Ba3In2As4 (space group #15); r²SCAN+rVV10; elastic constant (C11) 77.5 GPa; elastic constant (C12) 19.3 GPa; elastic constant (C13) 31.0 GPa; elastic constant (C22) 97.8 GPa; elastic constant (C23) 21.9 GPa; elastic constant (C33) 59.4 GPa
SrCuTiS3 (space group Cmcm); r²SCAN; density 4.26 g/cm³; energy above competing phases 49 meV/atom; cohesive energy 4.77 eV/atom